First-principles data

WOsGe (space group F-43m); HSE06; calculated least direct gap 1.42 eV; density 14.52 g/cm³; energy above competing phases 85 meV/atom
CuGaZrSe3 (space group Cmcm); r²SCAN; hole mass (along a) 0.33 m_e; hole mass (along b) 0.63 m_e; hole mass (along c) 0.74 m_e